Calculated properties

Compound	Space group	Functional	Result
Sc$_{2}$Se	P6$_{3}$mc, no. 186	MS-B86bl	unit-cell volume (6 atoms) 138.6 Å³
Ta$_{2}$W$_{5}$	R-3m, no. 166	EAM (force field)	unit-cell volume (hexagonal axes) 343.5 Å³; number of atoms in the cell 21
ordered Ge$_{0.25}$Si$_{0.75}$	Imm2, no. 44	GGA-PBE	unit-cell volume 339.0 Å³; number of atoms in the cell 16
ScTaO$_{4}$	I-4m2, no. 119	LDA	unit-cell volume 152.9 Å³; number of atoms in the cell 12
Au4InGe	C2/m	r²SCAN	unit-cell volume (24 atoms) 483.1 Å³
LaRhPdGa2	P4/nmm	r²SCAN	unit-cell volume 191.7 Å³; number of atoms in the cell 10
NaGeNO	Pmmn	GGA-PBEsol	unit-cell volume 82.39 Å³; number of atoms in the cell 8
γ-Ca$_{2}$SiO$_{4}$	-	r²SCAN	unit-cell volume (Z = 4) 383.9 Å³
LiDyS$_{2}$	R-3m, no. 166	vdW-DF3-opt2	unit-cell volume (hexagonal axes, 12 atoms) 237.8 Å³
CuSeO$_{3}$	P2$_{1}$/m, no. 11	SevenNet-0 (machine-learned potential)	unit-cell volume (20 atoms) 246.9 Å³
TlBiO$_{3}$	R3c, no. 161	rev-vdW-DF2	unit-cell volume (hexagonal axes) 471.6 Å³; number of formula units Z 6
LuBiF$_{6}$	P-6, no. 174	r2SCAN+rVV10	unit-cell volume (8 atoms) 108.8 Å³; volume per atom 13.60 Å³
BaCaNi$_{2}$Si$_{2}$	P4mm, no. 99	OFR2	unit-cell volume 134.7 Å³; number of formula units Z 1
ordered Sn$_{0.5}$Ge$_{0.5}$O$_{2}$	P-42$_{1}$m, no. 113	LAK	unit-cell volume 130.5 Å³; number of atoms in the cell 12; volume per atom 10.88 Å³
Sb$_{4}$GaNAs$_{4}$	I-4, no. 82	GGA-PBEsol	unit-cell volume (Z = 2) 468.4 Å³
orthorhombic CaZrO$_{3}$	Pnma, no. 62	GGA-PBEsol	unit-cell volume 254.3 Å³; number of formula units Z 4